Computed values

Within PET-MAD-S 1.6 (machine-learned potential), orthorhombic PbCd₂S₂Se (Cmc2₁, No. 36) is found to have a unit-cell volume of 694.5 Å³ and a number of formula units Z of 4.
orthorhombic Rb₂PtS₂ (Immm, No. 71) was studied in DFT (PBEsol), where its cell volume equals 256.0 Å³, its number of formula units Z equals 2 and its volume per atom equals 25.60 Å³.
rutile hafnia was studied in SevenNet-0 (machine-learned potential), where its unit cell volume (Z = 2) equals 76.31 Å³.
Th2AlSi2 (Immm) was studied in r2SCAN meta-GGA, where its cell volume V (10 atoms) equals 223.4 Å³.
Within r2SCAN meta-GGA, tetragonal FrNaCuPo₂ (I4̄m2, No. 119) is found to have a unit cell volume (Z = 2) of 349.0 Å³.
rhombohedral HgSn₂Se₃ (R3m, No. 160) was studied in r²SCAN+rVV10, where its unit cell volume (hexagonal axes, Z = 3) equals 505.4 Å³.
rhombohedral Rb₂PtNp₃O₁₂ (R3̄m, No. 166) was studied in r²SCAN+U, where its volume of the conventional unit cell (hexagonal axes) equals 936.9 Å³ and its number of formula units Z equals 3.
Within DFT (PBEsol), triclinic Ga₄Al₃As₇ (P1, No. 1) is found to have a unit cell volume (Z = 1) of 322.1 Å³.
tetragonal TmPaN₂Se (I4mm, No. 107) was studied in r2SCAN meta-GGA, where its unit cell volume (Z = 2) equals 179.8 Å³.
Within MACE-MPA-0 (machine-learned potential), Y6MnSn2 (P-62m) is found to have a cell volume (9 atoms) of 253.7 Å³ and a volume per atom of 28.18 Å³.
InGaAlP3 (P3m1) was studied in PET-OMat-S (machine-learned potential), where its cell volume equals 135.9 Å³ and its number of atoms in the cell equals 6.
CaScS2 (P63/mmc) was studied in PET-OMAD-S (machine-learned potential), where its unit cell volume (8 atoms) equals 153.8 Å³ and its volume per atom equals 19.23 Å³.
Within LAK, rhombohedral nickel carbonate (R3̄c, No. 167) is found to have a conventional cell volume (hexagonal axes, Z = 6) of 276.3 Å³ and a volume per atom of 9.210 Å³.
cubic uranium monoxide (Fm3̄m, No. 225) was studied in DFT (PBE), where its volume of the unit cell (8 atoms) equals 115.1 Å³.
triclinic ordered Ta₀.₅Nb₀.₅W₅ (P1̄, No. 2) was studied in HISS+SOC, where its cell volume V equals 193.2 Å³ and its number of atoms in the cell equals 12.
trigonal Sn₂Zn₂S₃Se (P3m1, No. 156) was studied in DFT (PBEsol), where its cell volume (8 atoms) equals 207.4 Å³ and its volume per atom equals 25.93 Å³.